First-principles data

Compound & Symmetry & Case & Functional & Optical constant n of the film at a wavelength of 248 nm & k_film(248 nm) \\
\hline
cubic Fe4Cu3NdO12 & Im-3 & gap: HSE06, wavelength: 248, period: 100, width: 30, height: 100 & r2SCAN+U with the gap of HSE06, with independent particles & 2.75 & 1.61 \\